AgBiSeBr$_{2}$ (C2/m, No. 12) / HSE06+D3 / unit cell volume: 535.4 Å³ / number of formula units Z: 4
HgTe (F-43m, No. 216) / DFT-r2SCAN (remark: doubtful) / unit cell volume (8 atoms): 284.8 Å³ / volume per atom: 35.60 Å³
Pb2FeNbO6 (P4/mmm) / DFT-PBEsol (remark: doubtful) / unit cell volume: 123.7 Å³ / number of atoms in the cell: 10 / volume per atom: 12.37 Å³
LuIrSn (P-62m, No. 189) / r2SCAN+rVV10 / unit cell volume (Z = 3): 179.7 Å³ / volume per atom: 19.97 Å³
SmRh$_{3}$ (Pm-3m, No. 221) / DFT-r2SCAN / unit cell volume: 66.76 Å³ / number of formula units Z: 1
InGa$_{3}$Al$_{4}$As$_{8}$ (R3m, No. 160) / DFT-HSE06 / unit cell volume (hexagonal axes): 1132 Å³ / number of formula units Z: 3
LiNbO3-type ZnGeO$_{3}$ / DFT-PBE / unit cell volume (hexagonal axes): 300.4 Å³ / number of formula units Z: 6 / volume per atom: 10.01 Å³
LiLaPbP$_{2}$ (Pmmm, No. 47) / vdW-DF-cx / unit cell volume (Z = 1): 108.9 Å³
La$_{2}$Rh$_{2}$SiGeN$_{2}$ (Imma, No. 74) / DFT-PBEsol / unit cell volume: 528.2 Å³ / number of formula units Z: 4
ZnCdSe$_{2}$ (P-4m2, No. 115) / DFT-PBEsol / unit cell volume: 100.7 Å³ / number of formula units Z: 1
NpCuSbO (P4/nmm, No. 129) / DFT (LDA) / unit cell volume (8 atoms): 132.6 Å³
In$_{2}$Al$_{3}$As$_{5}$ (Imm2, No. 44) / r2SCANh / unit cell volume (20 atoms): 495.2 Å³ / volume per atom: 24.76 Å³
CdTiTeO$_{6}$ (P312, No. 149) / DFT-r2SCAN / unit cell volume: 110.9 Å³ / number of atoms in the cell: 9 / volume per atom: 12.32 Å³
GeSiO$_{4}$ (C222$_{1}$, No. 20) / DFT-PBE / unit cell volume: 367.2 Å³ / number of formula units Z: 4
Y$_{2}$FeAl$_{2}$Ga$_{4}$ (I4/mmm, No. 139) / MACE-MPA-0 (machine-learned potential) / unit cell volume: 327.9 Å³ / number of formula units Z: 2
HfRuTe (F-43m, No. 216) / DFT-r2SCAN / unit cell volume: 245.5 Å³ / number of formula units Z: 4